DFT results

r²SCAN run on Zn₂SiO₄ (Fddd), (001) surface (remark: perhaps lowered by a distortion) finished: specific surface energy = 0.70 J m-2
r²SCAN run on LaZrO₂ (P2/c) finished: D_calc = 6.08 g cm⁻³, energy relative to the most stable decomposition products = 111 meV atom⁻¹, cohesive energy = 6.76 eV per atom, density of states at the Fermi level = 0.23 per eV per atom
HSE run on HgBeTe₂ (P4̄m2) finished: computed E_gap = 1.21 eV
SCAN+rVV10 run on Hg₂Zn₅Te₇ (I4̄m2) finished: average electron effective mass = 0.06 m₀
PBEsol+D3(BJ) run on Cs3SeO4F (I4/mcm) finished: computed E_g (direct) = 4.165 eV
r²SCAN+rVV10 run on RbGdMgTe3 (Cmcm) finished: absolute value of the nuclear quadrupole coupling constant of gadolinium = 213 MHz, highest nuclear quadrupole resonance frequency of gadolinium = 107 MHz, Mg-site V_zz = -0.87 ×10²¹ V/m², EFG asymmetry parameter η at the Mg site = 0.20, absolute value of the nuclear quadrupole coupling constant of magnesium = 4.18 MHz, highest nuclear quadrupole resonance frequency of magnesium = 1.24 MHz
GGA-PBEsol run on MgBeHg₂Te₄ (I4̄2m) finished: average electron effective mass = 0.07 m₀
r²SCAN+rVV10 run on Fe₇Ge (Fm3̄m), (100) surface finished: specific surface energy = 2.48 J m-2
PBEsol+D3(BJ) run on LaAsSb (P4/nmm) finished: N(E) within ~0.4 eV of E_F = 0.684 states/eV per atom
r²SCAN with HSE06 band edges run on HgBeS₂ (I4̄2d), point defect v_S, in the growth that favours it most (remark: further charges may be stable) finished: E_form at the VBM (q = +2) = -0.64 eV, E_form at the VBM (q = +1) = 0.82 eV, E_form at the VBM (q = 0) = 1.32 eV, E_form at the VBM (q = -1) = 3.87 eV, E_form at the VBM (q = -2) = 6.27 eV
r²SCAN run on FrRb₄F₅ (C2/m) finished: m_e* along b = 0.42 m₀, electron effective mass perpendicular to that direction = 0.46 m₀
r²SCAN+rVV10 run on C₂H₁₀Co₂F₄N₂O₆P₂ (C2/c) finished: average QTAIM atomic volume of N = 12.0 Å^3, average QTAIM atomic volume of H = 4.0 Å^3, average QTAIM atomic volume of Co = 9.3 Å^3, average QTAIM atomic volume of C = 8.1 Å^3, average QTAIM atomic volume of P = 2.8 Å^3, average QTAIM atomic volume of O = 15.3 Å^3
vdW-DF-cx run on rutile-type IrO₂ finished: frequency of the lowest Γ-point optical mode (negative values denote imaginary frequencies) = 156.2 cm⁻¹
r²SCAN run on KHo(SO₄)₂·H₂O (P2₁/c) finished: electron effective mass m_n* (density of states) = 0.56 m₀, effective conduction band density of states (300 K) = 1.1e+19 cm^-3, splitting between the lowest and second-lowest conduction bands = 0.11 eV, effective mass (holes) = 27 m₀, m_h* (DOS) = 16 m₀, effective density of states in the valence band at 300 K = 1.6e+21 cm^-3
r²SCAN+rVV10 run on P4/mmm FePt(001)/Fm3̄m KCl(100) junction (remark: this method failed a lab check: work of separation) finished: work of separation (WoS) = 0.506 J m-2
r²SCAN+rVV10 run on Bi12SiO20 (I23) finished: E_f = -1.53 eV per atom
r²SCAN+U run on Ruddlesden-Popper K₃Mn₂F₇ finished: energy above the convex hull = 0.0 meV atom⁻¹, D_calc = 3.17 g cm⁻³
PBEsol+DMFT run on Rh₆CuNiAl₄ (I4/mmm), -0.75% biaxial strain in the (100) plane finished: largest local d moment surviving at long times in the paramagnet = 0.775 μ_B, maximum short-time (τ = 0) d-shell moment = 1.150 μ_B
r²SCAN+rVV10 run on C₃₄H₂₆Co₂N₈O₁₀ (P1̄) finished: cell volume per atom = 10.4 A^3/atom
r²SCAN+rVV10 run on KTaOBr₄ (C2) finished: layer thickness z_max − z_min from atomic coordinates = 3.62 angstrom, relaxation strain of the exfoliated layer = 0.0 %, interlayer spacing in the crystal = 6.35 angstrom, shortest interatomic distance between layers = 3.79 angstrom
HSE run on LaRhGe (P6̄m2) finished: frequency of the lowest Γ-point optical mode (negative values denote imaginary frequencies) = 88.02 cm⁻¹
r²SCAN run on Sr₂ScPd₃As₄ (P4̄m2) finished: Sr-site V_zz = 1.13 ×10²¹ V/m², EFG asymmetry parameter η at the Sr site = 0.01, absolute value of the nuclear quadrupole coupling constant of strontium = 8.35 MHz, highest nuclear quadrupole resonance frequency of strontium = 1.39 MHz, Sc-site V_zz = 1.44 ×10²¹ V/m², EFG asymmetry parameter η at the Sc site = 0.00
r²SCAN run on ordered Hf₀.₂₅Ti₀.₇₅Mn₂ (P3m1) finished: computed E_gap = 0.00 eV
r²SCAN with HSE06 band edges run on Sr₂SnO₄ (Cmce), point defect Snᵢ, in the growth that favours it most (remark: further charges may be stable) finished: midgap formation energy = 3.13 eV